DFT results

When NaLiCdSnS4(112) (No. 10) is calculated with HSE06, as a correction to r2SCAN+rVV10, the surface HSE06 ionization potential is 5.88 eV and the depth of the HSE06 conduction band minimum below the vacuum level is 4.55 eV.
When PbBi6O4(PO4)4(001) (No. 2) (against: InP) is calculated with HSE06, as a correction to r2SCAN (remark: about 0.9 eV less on a face of like energy), the surface HSE06 ionization potential is 7.31 eV and the depth of the HSE06 conduction band minimum below the vacuum level is 2.54 eV.